| Formula | Space group | Method | Remark | Result |
|---|---|---|---|---|
| blythite (Mn5Si3O12) | - | LDA | in the listed cell's axes, as a mean over any domains of the calculated C2/c structure | elastic stiffness coefficient c11 235 GPa; elastic stiffness coefficient c12 116 GPa; elastic stiffness coefficient c13 116 GPa; elastic stiffness coefficient c33 235 GPa; elastic stiffness coefficient c44 44.9 GPa; elastic stiffness coefficient c66 44.9 GPa |
| Ba3Ga3Si | #44 | r2SCAN | - | principal component of the electric field gradient at the silicon site -1.23 ×10²¹ V/m²; quadrupole asymmetry parameter for silicon 0.49 |
| Sr3Pd3Ga2 | Pnma | r2SCAN | - | mean Sr Bader volume 20.7 Å³; mean Pd Bader volume 30.4 Å³; mean Ga Bader volume 21.2 Å³ |
| Cu3Au4Al | #139 | r2SCAN | - | mean Cu Bader volume 11.0 Å³; mean Au Bader volume 19.8 Å³; mean Al Bader volume 6.2 Å³ |